Computed values

Formula  Symmetry  Method  Result
Ba2Zn2P3  C2/m  r2SCAN+rVV10  1D u_rms(Ba) at 298 K 0.095 Å; 1D u_rms(Zn) at 298 K 0.109 Å; 1D u_rms(P) at 298 K 0.092 Å
La2WN4  Fddd  r²SCAN  1D u_rms(La) at 298 K 0.082 Å; 1D u_rms(W) at 298 K 0.070 Å; 1D u_rms(N) at 298 K 0.096 Å
RuV3Zr2  P6_3/mmc, No. 194  r²SCAN  1D u_rms(Zr) at 298 K 0.067 Å; 1D u_rms(V) at 298 K 0.073 Å; 1D u_rms(Ru) at 298 K 0.063 Å
AlBiPt2Zr2  I-42d, No. 122  r²SCAN  1D u_rms(Zr) at 298 K 0.065 Å; 1D u_rms(Pt) at 298 K 0.067 Å; 1D u_rms(Al) at 298 K 0.077 Å; 1D u_rms(Bi) at 298 K 0.068 Å
BaMo2O9Te  P2_1, No. 4  r²SCAN  1D u_rms(Ba) at 298 K 0.118 Å; 1D u_rms(Mo) at 298 K 0.084 Å; 1D u_rms(Te) at 298 K 0.087 Å; 1D u_rms(O) at 298 K 0.111 Å
FeS5Th2  C2/c, No. 15  r²SCAN  1D u_rms(Fe) at 298 K 0.106 Å; 1D u_rms(Th) at 298 K 0.082 Å; 1D u_rms(S) at 298 K 0.090 Å
AlC2V3  P6_3/mmc, No. 194  r²SCAN  1D u_rms(V) at 298 K 0.050 Å; 1D u_rms(Al) at 298 K 0.072 Å; 1D u_rms(C) at 298 K 0.057 Å
BMgO4Y  Pnma, No. 62  r²SCAN  1D u_rms(Y) at 298 K 0.067 Å; 1D u_rms(Mg) at 298 K 0.101 Å; 1D u_rms(B) at 298 K 0.079 Å; 1D u_rms(O) at 298 K 0.092 Å
Cs3Fe2S4  Pnma, No. 62  r2SCAN+rVV10  1D u_rms(Cs) at 298 K 0.159 Å; 1D u_rms(Fe) at 298 K 0.112 Å; 1D u_rms(S) at 298 K 0.128 Å
CsMnCl3·2H2O  Pcca, No. 54  r2SCAN+U  1D u_rms(Cs) at 298 K 0.188 Å; 1D u_rms(Mn) at 298 K 0.138 Å; 1D u_rms(O) at 298 K 0.170 Å; 1D u_rms(H) at 298 K 0.214 Å; 1D u_rms(Cl) at 298 K 0.153 Å
KCrO2  R-3m  r2SCAN+U  1D u_rms(K) at 298 K 0.087 Å; 1D u_rms(Cr) at 298 K 0.057 Å; 1D u_rms(O) at 298 K 0.068 Å
C3S  P6_3mc, No. 186  r²SCAN  1D u_rms(Ca) at 298 K 0.080 Å; 1D u_rms(Si) at 298 K 0.067 Å; 1D u_rms(O) at 298 K 0.092 Å
PrRbS2  R-3m, No. 166  r2SCAN+rVV10  1D u_rms(Rb) at 298 K 0.126 Å; 1D u_rms(Pr) at 298 K 0.090 Å; 1D u_rms(S) at 298 K 0.097 Å
In3Se4Y  R-3m, No. 166  r2SCAN+rVV10  1D u_rms(Y) at 298 K 0.098 Å; 1D u_rms(In) at 298 K 0.162 Å; 1D u_rms(Se) at 298 K 0.121 Å
CaGe2Ru2  I4/mmm, No. 139  r²SCAN  1D u_rms(Ca) at 298 K 0.098 Å; 1D u_rms(Ru) at 298 K 0.067 Å; 1D u_rms(Ge) at 298 K 0.072 Å
CuAl2O4  Cm  r²SCAN  1D u_rms(Cu) at 298 K 0.076 Å; 1D u_rms(Al) at 298 K 0.063 Å; 1D u_rms(O) at 298 K 0.069 Å